Calculated properties

## Cs7KF8 in Fm-3m
GGA-PBEsol results
cell volume V: 1633 Å³
number of formula units Z: 4

## Ta2NbVN4 in Pmm2
TM results
volume of the conventional unit cell: 82.38 Å³
number of formula units Z: 1
volume per atom: 10.30 Å³

## TaNbMo2 in P2/m
GGA-PBEsol results
unit cell volume: 65.25 Å³
number of formula units Z: 1

## Mn6Ga2N in Fm-3m
r²SCAN results
unit-cell volume (Z = 4): 475.9 Å³

## In3AlAs4 in R3m
PET-MAD-S 1.6 (machine-learned potential) results
unit cell volume (hexagonal axes): 647.2 Å³
number of formula units Z: 3
volume per atom: 26.96 Å³

## LaLuFe2O6 in R32
PET-OMat-S (machine-learned potential) results
unit cell volume (hexagonal axes, 30 atoms): 358.7 Å³

## TiPtNiZn in I-4m2
r2SCAN+rVV10 results
unit-cell volume (Z = 2): 107.0 Å³

## Ga2Sb2Te5 in P-3m1
r2SCAN+rVV10 results
unit-cell volume: 287.2 Å³
number of formula units Z: 1

## Cr3C2 in P4/mbm
r²SCAN results
cell volume: 84.00 Å³
number of formula units Z: 2

## NaPbH in P21/m
AM05 results
unit cell volume (6 atoms): 137.2 Å³

## GeSnS2Te2 in P-3m1
vdW-DF-C09 results
volume of the conventional unit cell: 143.1 Å³
number of formula units Z: 1
volume per atom: 23.86 Å³

## InBi3Te3 in R3m
optB88-vdW results
unit cell volume (hexagonal axes, 21 atoms): 739.7 Å³
volume per atom: 35.22 Å³

## BaZnF4 in Cmc21
vdW-DF2 results
cell volume (Z = 4): 385.2 Å³
volume per atom: 16.05 Å³

## Ti3Mn in Immm
r2SCAN+rVV10 results
unit cell volume: 120.2 Å³
number of atoms in the cell: 8

## HfZr2TiO8 in Pm
GGA-PBEsol results
volume of the conventional unit cell: 236.9 Å³
number of formula units Z: 1

## CuSnTe2 in R-3m
WC results
cell volume V (hexagonal axes, Z = 3): 300.3 Å³

## Cu2NCl in C2
PBE+D3 results
unit cell volume: 131.4 Å³
number of formula units Z: 2
volume per atom: 16.43 Å³

## HfVPt2 in Imma
r²SCAN results
unit-cell volume: 263.2 Å³
number of formula units Z: 4

## Y3IrPd2 in Cmmm
r²SCAN results
cell volume: 501.6 Å³
number of atoms in the cell: 24
volume per atom: 20.90 Å³

## Sr5Bi2Te2 in R3
r2SCANh results
conventional cell volume (hexagonal axes): 3039 Å³
number of atoms in the cell: 81

## InAlO3 in P63/mmc
PET-OMat-S (machine-learned potential) results
volume of the conventional unit cell: 112.4 Å³
number of formula units Z: 2
volume per atom: 11.24 Å³

## Fe3Co2Ni in Cmmm
MEAM (force field) results
remark: doubtful: it relaxed to a cell whose proportions differ from the given one's by over 8%
conventional cell volume (12 atoms): 139.4 Å³

## TaNi2 in Fd-3m
mBEEF results
volume of the conventional unit cell: 295.9 Å³
number of atoms in the cell: 24

## fluorite-type CoSi2 in Fm-3m
DFT-LDA results
conventional cell volume: 147.7 Å³
number of atoms in the cell: 12